Calculated properties

alpha-ZrNCl; MACE-MPA-0+D3(BJ) (machine-learned potential); unit cell volume (Z = 2): 121.1 Å³
hexagonal LiS in #194; CAM-B3LYP; unit cell volume (8 atoms): 131.5 Å³